Computed values

C$_{13}$H$_{17}$Br$_{2}$N$_{5}$O$_{2}$Pt in #2, in the C$_{13}$H$_{17}$Cl$_{2}$N$_{5}$O$_{2}$Pt lattice
functional: rVV10
average distance from each atom to its closest neighbor: 1.208 Å
average first-shell bond length around the Br site: 2.456 Å

Lu$_{5}$GaS$_{9}$ in #2, Si$_{Ga}$
functional: HSE06
(+/0) charge transition level above the VBM: 2.71 eV
(+/0) charge transition level below the CBM: 0.05 eV

YAuZnAl$_{2}$ in #107
functional: MACE-MPA-0 (machine-learned potential)
cell volume per atom: 19.3 Å³ per atom

KGaGeSeS3 in P1
functional: HSEsol
calculated minimum direct band gap: 3.528 eV

Y$_{4}$BeI$_{5}$ in #12
functional: r²SCAN+rVV10
ratio of absorption cross-section to particle volume for a small sphere suspended in water at wavelengths of 400 to 700 nm: 12 μm²/μm³
ratio of absorption cross-section to particle volume for a small sphere suspended in water at wavelengths of 700 to 1350 nm: 9.7 μm²/μm³

K$_{6}$Pb$_{2}$O$_{5}$ in #2
functional: r²SCAN
elastic tensor component C$_{24}$: 1.4 GPa
elastic tensor component C$_{25}$: 0.9 GPa
elastic tensor component C$_{26}$: -2.3 GPa
elastic tensor component C$_{34}$: 0.3 GPa
elastic tensor component C$_{35}$: 1.3 GPa
elastic tensor component C$_{36}$: -2.1 GPa

Cu$_{9}$In$_{11}$Se$_{20}$ in #82
functional: r²SCAN+rVV10
formation enthalpy: -0.50 eV atom⁻¹

Mn5Si3-type Nb$_{5}$Si$_{3}$, dilute As impurity
functional: r²SCAN
remark: it replaces Si
solution energy at the solubility limit: 0.31 eV
volume change of the host lattice: 1.3 Å³ per solute atom

melt-quenched amorphous Se$_{0.41}$Ge$_{0.35}$As$_{0.24}$
functional: r²SCAN with HSE06's shift
remark: a learned potential made the glass
refractive index n at λ = 1550 nm: 3.200

TaTiRu$_{3}$Co$_{3}$ in #115
functional: PBEsol
formation enthalpy: -0.22 eV atom⁻¹

Au$_{5}$Zn in #189, [0001] axis strained uniaxially by -1.5%
functional: PET-OMat-S (machine-learned potential)
E(ε) − E(0): 1.122 meV atom⁻¹
uniaxial normal stress (compression negative): -1.364 GPa

YNiBN in #129
functional: r²SCAN
remark: metallic, and in good metals electrons carry most of the heat
B/G: 1.71
longitudinal acoustic velocity: 7.38 km s⁻¹
v$_{t}$: 4.23 km s⁻¹
Debye velocity: 4.70 km s⁻¹
Debye temperature (Θ$_{D}$): 623 K
κ$_{ph}$,min: 1.7 W/mK

Ba$_{3}$Ag$_{4}$As$_{4}$ in #71
functional: r²SCAN+rVV10
elastic tensor component C$_{11}$: 107 GPa
elastic tensor component C$_{12}$: 52.0 GPa
elastic tensor component C$_{13}$: 32.7 GPa
elastic tensor component C$_{22}$: 95.6 GPa
elastic tensor component C$_{23}$: 28.0 GPa
elastic tensor component C$_{33}$: 121 GPa

Ca$_{2}$WN$_{3}$ in #2
functional: r²SCAN
mean on-site force constant Φ$_{ii}$ of Ca: 105 N/m
mean on-site force constant Φ$_{ii}$ of W: 708 N/m
mean on-site force constant Φ$_{ii}$ of N: 237 N/m

ordered Li$_{0.5}$Na$_{0.5}$AgI$_{2}$ in #121
functional: MS-B86bl
remark: doubtful: it includes the strain energy of another functional's geometry
formation enthalpy: -0.75 eV atom⁻¹

CaMgAuAl in #38
functional: r²SCAN
mean atoms-in-molecules (AIM) basin volume for Ca: 15.0 Å³
mean atoms-in-molecules (AIM) basin volume for Mg: 9.3 Å³
mean atoms-in-molecules (AIM) basin volume for Au: 41.9 Å³
mean atoms-in-molecules (AIM) basin volume for Al: 21.3 Å³

amorphous LaAlO3, V on Al's site, mean over sites, Fermi level at the valence band's top, against bcc V and fcc Al
functional: r²SCAN
remark: the same calculation in HSE06 failed its lab check; a learned potential made the glass
formation energy of the +2 charge state: -1.62 eV
formation energy of the +1 charge state: -0.22 eV
formation energy of the 0 charge state: 2.18 eV
formation energy of the -1 charge state: 5.84 eV

LaZrC in Pmmn
functional: rev-vdW-DF2
remark: doubtful: it includes the strain energy of another functional's geometry
formation enthalpy: -0.44 eV atom⁻¹

Fr2US4 in I4/mmm, #139
functional: r²SCAN+rVV10
principal component of the electric field gradient at the francium site: 1.37 ×10²¹ V/m²
EFG asymmetry parameter η at the Fr site: 0.00

Ba$_{2}$SiTe$_{2}$Se$_{2}$ in #11, T = 300 K
functional: r²SCAN+rVV10
grain-interior phonon thermal conductivity parallel to a at 100 nm grain size: 0.71 W/mK
lattice thermal conductivity κ$_{L}$ of an individual 100 nm crystallite along the b axis: 1.1 W/mK
lattice thermal conductivity κ$_{L}$ of an individual 100 nm crystallite along the c axis: 0.80 W/mK

HfIrPtAu in #47
functional: LDA
formation enthalpy: -0.79 eV atom⁻¹

Ca$_{3}$C$_{3}$Se in #1
functional: r²SCAN
shear modulus G: 23.3 GPa
elastic modulus (E): 61.6 GPa
Poisson's ratio σ: 0.32
volumetric mass density: 3.07 g/cc
inverse volume compressibility: 49.9 GPa
universal anisotropy index A^U: 12

F-43m InAs(110) on P-4m2 AlInAs2(100) [zincblende (110)]
functional: r²SCAN+rVV10
remark: not checked against measurements
ΔE$_{v}$ (film relative to the substrate): 0.15 eV
ΔE$_{c}$ (film relative to the substrate): -0.95 eV

Mn$_{5}$Ru$_{3}$ in #65
functional: r²SCAN
Mn 3d PDOS at E$_{F}$ (states/eV/Mn atom): 0.36
Ru 4d PDOS at E$_{F}$ (states/eV/Ru atom): 0.71

Na4GaCl5 in C2/m, -1% biaxial strain in the (001) plane
functional: r²SCAN
average electron effective mass: 1.43 m₀

Ag$_{3}$SbSe$_{4}$ in #31, V$_{Ag}$, 4b position, fractional coordinates 0.2, 0.28, 0.37
functional: HSE06
(0/-) charge transition level above the VBM: 0.05 eV
(0/-) charge transition level below the CBM: 0.83 eV

ScRuNiSn in #216
functional: PBEsol
formation enthalpy: -0.50 eV atom⁻¹

CoCrWO$_{6}$ in #149
functional: r²SCAN
volumetric mass density: 7.53 g/cc
formation energy with respect to competing phases: 54 meV atom⁻¹
energy of cohesion: 5.72 eV atom⁻¹

La$_{4}$CuO$_{7}$ in #12
functional: r²SCAN
mean Bader charge on lanthanum atoms: 2.10 e
mean Bader charge on copper atoms: 0.97 e
mean Bader charge on oxygen atoms: -1.34 e

β-Ca$_{3}$N$_{2}$
functional: G0W0@r²SCAN, before the exciton
calculated E$_{g}$ (G0W0, no excitonic correction): 1.87 eV

KLiMnI$_{4}$ in #82
functional: r²SCAN+U+rVV10
net spin moment: 0.00 μB per atom

delafossite NdCuO$_{2}$
functional: r²SCAN
highest longitudinal-optic (LO) polar mode frequency: 710 cm⁻¹